First-principles data

[r²SCAN] SrLaON in R3m, No. 160: elastic constant (C11) = 190 GPa, elastic constant (C12) = 71.9 GPa, elastic constant (C13) = 60.7 GPa, elastic constant (C33) = 171 GPa, elastic constant (C44) = 47.6 GPa, elastic constant (C14) = -8.8 GPa
[r²SCAN] Zr6IrPd in I4/mmm, No. 139: elastic constant (C11) = 185 GPa, elastic constant (C12) = 101 GPa, elastic constant (C13) = 97.2 GPa, elastic constant (C33) = 147 GPa, elastic constant (C44) = 68.1 GPa, elastic constant (C66) = 53.2 GPa
[r²SCAN] La4RuAu in C2/c: elastic constant (C46) = 2.0 GPa
[r²SCAN] La3SbN2 in Pmmn, No. 59: elastic constant (C44) = 22.4 GPa, elastic constant (C55) = 52.6 GPa, elastic constant (C66) = 30.9 GPa
[r2SCAN+rVV10] Pt2Bi3Sb in P21, No. 4: elastic constant (C11) = 183 GPa, elastic constant (C12) = 62.0 GPa, elastic constant (C13) = 62.6 GPa, elastic constant (C22) = 183 GPa, elastic constant (C23) = 61.7 GPa, elastic constant (C33) = 184 GPa
[r²SCAN] La3YNi2 in C2/m, No. 12: elastic constant (C11) = 47.1 GPa, elastic constant (C12) = 29.1 GPa, elastic constant (C13) = 21.3 GPa, elastic constant (C22) = 54.6 GPa, elastic constant (C23) = 29.0 GPa, elastic constant (C33) = 50.9 GPa
[r2SCAN+rVV10] Ba2OSe in P4/nmm, No. 129 (remark: elastically unstable): elastic constant (C11) = 54.2 GPa, elastic constant (C12) = 63.4 GPa, elastic constant (C13) = 19.3 GPa, elastic constant (C33) = 86.6 GPa, elastic constant (C44) = 10.4 GPa, elastic constant (C66) = 34.2 GPa
[r²SCAN] Ta6CoRu5 in C2/m: elastic constant (C44) = 83.2 GPa, elastic constant (C55) = 73.4 GPa, elastic constant (C66) = 104 GPa, elastic constant (C15) = -20.9 GPa, elastic constant (C25) = 10.7 GPa, elastic constant (C35) = 7.0 GPa
[r²SCAN] Mg5Pd6Au in Immm: elastic constant (C44) = 68.7 GPa, elastic constant (C55) = 57.8 GPa, elastic constant (C66) = 71.6 GPa
[r²SCAN] Sr2CuMnO3S in P4/nmm, No. 129: elastic constant (C11) = 185 GPa, elastic constant (C12) = 76.8 GPa, elastic constant (C13) = 67.4 GPa, elastic constant (C33) = 133 GPa, elastic constant (C44) = 57.5 GPa, elastic constant (C66) = 73.4 GPa
[r2SCAN+rVV10] AgSnGe2Te4 in P2/m, No. 10: elastic constant (C44) = 32.8 GPa, elastic constant (C55) = 33.9 GPa, elastic constant (C66) = 27.6 GPa, elastic constant (C15) = -14.1 GPa, elastic constant (C25) = 14.1 GPa, elastic constant (C35) = 0.5 GPa
[r²SCAN] Ni6Pt in C2/m, No. 12: elastic constant (C44) = 74.5 GPa, elastic constant (C55) = 123 GPa, elastic constant (C66) = 136 GPa, elastic constant (C15) = 31.2 GPa, elastic constant (C25) = -14.6 GPa, elastic constant (C35) = -14.8 GPa
[r2SCAN+U] K3Mn2F7 in I4/mmm: elastic constant (C11) = 105 GPa, elastic constant (C12) = 28.3 GPa, elastic constant (C13) = 32.6 GPa, elastic constant (C33) = 96.6 GPa, elastic constant (C44) = 19.2 GPa, elastic constant (C66) = 20.3 GPa
[r²SCAN] Sr3CuNb2O9 in C2/m, No. 12: elastic constant (C46) = -1.8 GPa
[r²SCAN] YAgMo2O8 in P-1, No. 2: elastic constant (C11) = 119 GPa, elastic constant (C12) = 43.3 GPa, elastic constant (C13) = 84.5 GPa, elastic constant (C22) = 110 GPa, elastic constant (C23) = 48.1 GPa, elastic constant (C33) = 210 GPa
[r²SCAN] diopside (CaMgSi2O6) in C2/c: elastic constant (C11) = 214 GPa, elastic constant (C12) = 74.9 GPa, elastic constant (C13) = 59.2 GPa, elastic constant (C22) = 183 GPa, elastic constant (C23) = 63.7 GPa, elastic constant (C33) = 281 GPa
[r²SCAN] La2RhCu3 in Pmm2, No. 25: elastic constant (C44) = 5.0 GPa, elastic constant (C55) = 17.3 GPa, elastic constant (C66) = 20.3 GPa
[r²SCAN] Zn3Ti2O7 in Cmc21, No. 36: elastic constant (C44) = 61.9 GPa, elastic constant (C55) = 72.1 GPa, elastic constant (C66) = 87.3 GPa
[r²SCAN] Sc2TaNbC4 in P2/m, No. 10: elastic constant (C11) = 490 GPa, elastic constant (C12) = 116 GPa, elastic constant (C13) = 119 GPa, elastic constant (C22) = 492 GPa, elastic constant (C23) = 120 GPa, elastic constant (C33) = 460 GPa
[r²SCAN] GaO in Imm2, No. 44: elastic constant (C11) = 214 GPa, elastic constant (C12) = 24.5 GPa, elastic constant (C13) = 67.0 GPa, elastic constant (C22) = 113 GPa, elastic constant (C23) = 44.1 GPa, elastic constant (C33) = 118 GPa
[r2SCAN+rVV10] K2Se5 in P212121, No. 19: elastic constant (C44) = 7.2 GPa, elastic constant (C55) = 8.7 GPa, elastic constant (C66) = 9.0 GPa
[r2SCAN+rVV10] SrLaAgTe3 in P21/m, No. 11: elastic constant (C46) = 0.2 GPa
[r²SCAN] LaY2RhAl3Si2 in Amm2, No. 38: elastic constant (C44) = 44.1 GPa, elastic constant (C55) = 92.4 GPa, elastic constant (C66) = 94.1 GPa
[r²SCAN] Zn3TeO6 in C2/c, No. 15: elastic constant (C46) = 8.7 GPa
[r2SCAN+rVV10 and r2SCAN] AgMg2GaSe4 in I-42m: elastic constant (C11) = 71.0 GPa, elastic constant (C12) = 49.3 GPa, elastic constant (C13) = 48.3 GPa, elastic constant (C33) = 63.8 GPa, elastic constant (C44) = 23.9 GPa, elastic constant (C66) = 25.6 GPa
[r²SCAN] BiZrO4 in Cmmm, No. 65: elastic constant (C11) = 317 GPa, elastic constant (C12) = 8.3 GPa, elastic constant (C13) = 107 GPa, elastic constant (C22) = 338 GPa, elastic constant (C23) = 146 GPa, elastic constant (C33) = 356 GPa
[r²SCAN] BaH2TeO2F4 in Pmn21, No. 31: elastic constant (C44) = 8.8 GPa, elastic constant (C55) = 16.5 GPa, elastic constant (C66) = 12.9 GPa
[r²SCAN] Ca2ZnAl in Amm2: elastic constant (C11) = 92.1 GPa, elastic constant (C12) = 25.6 GPa, elastic constant (C13) = 22.2 GPa, elastic constant (C22) = 33.8 GPa, elastic constant (C23) = 26.4 GPa, elastic constant (C33) = 61.1 GPa
[r2SCAN+rVV10] AgBiTe2 in R-3m, No. 166: elastic constant (C11) = 87.5 GPa, elastic constant (C12) = 38.7 GPa, elastic constant (C13) = 44.8 GPa, elastic constant (C33) = 74.1 GPa, elastic constant (C44) = 23.7 GPa, elastic constant (C14) = 7.5 GPa
[r²SCAN] Sc5ZrZn6 in Cmmm, No. 65: elastic constant (C11) = 170 GPa, elastic constant (C12) = 17.6 GPa, elastic constant (C13) = 71.8 GPa, elastic constant (C22) = 172 GPa, elastic constant (C23) = 69.7 GPa, elastic constant (C33) = 118 GPa
[r²SCAN] Cu2BeSnSe4 in I-4: elastic constant (C11) = 95.1 GPa, elastic constant (C12) = 54.4 GPa, elastic constant (C13) = 54.5 GPa, elastic constant (C33) = 94.3 GPa, elastic constant (C44) = 41.9 GPa, elastic constant (C66) = 42.4 GPa
[r²SCAN] BiCd2O2(AsO4) in Cmc21: elastic constant (C11) = 145 GPa, elastic constant (C12) = 29.6 GPa, elastic constant (C13) = 68.1 GPa, elastic constant (C22) = 69.0 GPa, elastic constant (C23) = 52.7 GPa, elastic constant (C33) = 192 GPa